Ti₂TeSe₆, tellurium-site vanadium in a sheet, 1 in 5 by HSE06 (remark: doubtful) -> conduction band minimum below the vacuum level 5.39 eV
YScIn2N4 (I-4m2), (100) surface, 11.8 Å film by PBEsol -> conduction band minimum below the vacuum level 3.10 eV